Computed values

r2SCAN+rVV10 predicts that bismuth zinc titanate (Bi2ZnTiO6) (P4mm) has a unit cell volume (Z = 1) of 133.2 Å³.
r2SCAN meta-GGA predicts that CuPt2Se4 (P2/m) has a cell volume V of 289.9 Å³, a number of atoms in the cell of 14 and a volume per atom of 20.71 Å³.
DFT (PBEsol) gives ordered Zn0.25Hg0.75S (R3m) a volume of the unit cell (hexagonal axes, 24 atoms) of 572.8 Å³.
PET-OMat-S (machine-learned potential) predicts that LaFeAl4 (Pmma) has a unit cell volume of 220.7 Å³ and a number of atoms in the cell of 12.
DFT (PBEsol) predicts that Al5N2As2Sb (R3m) has a unit cell volume (hexagonal axes) of 543.2 Å³ and a number of formula units Z of 3.
AM05 gives PtHg2 (P4/mmm) a unit cell volume of 65.46 Å³ and a number of atoms in the cell of 3.
HSE06 hybrid DFT predicts that Cs2ZnSn (Cmcm) has a cell volume V (16 atoms) of 720.9 Å³.
DFT (PBEsol) gives Mg2Hg3Zn3S8 (P3m1) a volume of the unit cell of 356.3 Å³, a number of atoms in the cell of 16 and a volume per atom of 22.27 Å³.
PET-OMAD-S+D3(BJ) (machine-learned potential) gives cyclohexasulfur (sulfur) a unit cell volume (hexagonal axes) of 360.0 Å³ and a number of atoms in the cell of 18.
WC predicts that BaTaO3 (Pm-3m) has a cell volume (5 atoms) of 68.00 Å³ and a volume per atom of 13.60 Å³.
SevenNet-0 (machine-learned potential) gives Ga2Al2SnO8 (C2/m) a cell volume V (26 atoms) of 294.4 Å³.
r2SCAN meta-GGA predicts that Ge4Sn4S2Te5Se (P2/m) has a volume of the unit cell (16 atoms) of 428.4 Å³.